DFT results

formula & symmetry & case & theory & remark & result \\
\hline
orthorhombic Ru3FeV4 & Pmmm & - & r²SCAN & - & absorption cross section per unit volume of a small sphere in water from 400 to 700 nm 7.2 μm²/μm³; absorption cross section per unit volume of a small sphere in water from 700 to 1350 nm 4.0 μm²/μm³ \\
triclinic V3Bi2Sr3O14 & P-1 & - & r²SCAN & - & 44 component of the elastic stiffness tensor in Voigt notation 19.7 GPa; 55 component of the elastic stiffness tensor in Voigt notation 34.5 GPa; 66 component of the elastic stiffness tensor in Voigt notation 27.4 GPa; 14 component of the elastic stiffness tensor in Voigt notation -0.6 GPa; 15 component of the elastic stiffness tensor in Voigt notation 1.3 GPa; 16 component of the elastic stiffness tensor in Voigt notation 1.9 GPa \\
orthorhombic In4Pt2LaCa & Amm2 & - & r²SCAN & - & L* value 77; CIE 1976 a* coordinate 1; b* (CIELAB color) -3; chroma (C*ab) 3 \\
tetragonal Ti2Ba3S7(110) surface & I4/mmm & terminated by half a plane of S, with Ba3Ti2S3 beneath, from the bulk band edges & r²SCAN & - & surface electron affinity 5.4 eV \\
tetragonal Cd3Be2SSe4 & I-4m2 & -1.5% (001) biaxial strain & mBJ & - & conduction-band effective mass 0.23 m_0 \\
MoRh3 on O-terminated diamond(001) & - & - & r²SCAN & - & γ_int -0.27 J/m^2 \\
rhombohedral WIn6O12(0001) surface & R-3 & - & PBEsol & - & VBM depth below vacuum 6.9 eV \\
tetragonal MnCuGdGe2 & I-4m2 & -2.4% (100) biaxial strain & PBEsol+DMFT & 4f levels left out & calculated energy band gap 0.0 eV \\
LiCo(PO4)F & P-1 & - & r²SCAN+U & - & ΔHf -2.2 eV/atom \\
SrCu2F8 & I-4 & - & r²SCAN & - & 16 component of the elastic stiffness tensor in Voigt notation -4.4 GPa \\
cubic RuNi8Se8 & Fm-3m & - & r²SCAN & - & ΔHf -0.3 eV/atom \\
trigonal Al3Mn4V2 & P-3m1 & - & r²SCAN & - & volume per atom 14 Å³/atom \\